DFT results

Crystal; Symmetry; Case; Functional; Surface energy γ [J m-2]
Hf6Os7Al16; Fm-3m; (100) slab; r²SCAN; 2.08
IrAl3; P63/mmc; (21-30) surface; r²SCAN; 1.38
PbPt6O8; Pm-3; (110) slab; r²SCAN; 1.27
TiNbFe4Sn2; P4/mmm; (100) surface; r²SCAN; 1.68
CaB12; Fm-3m; (110) surface; r²SCAN; 2.22
HfZr3CN3; Pm-3m; (100) slab; r²SCAN; 1.58
Sc2ZrN3; Immm; (001) slab, terminated by a half-occupied layer of ZrN, with ScN beneath; r²SCAN; 2.21
LaFe2Al8; Pbam; (100) slab, Al-terminated, with 2 Al beneath; r²SCAN; 1.43